DFT results

Formula & Space group & Theory & Average hole effective mass (G0W0) [m₀] \\
\hline
tetragonal ordered Mg$_{0.5}$Zn$_{0.5}$S & P-4m2 & G₀W₀@r2SCAN, with spin-orbit coupling where it matters, averaged at 300 K, over all directions & 1.247 \\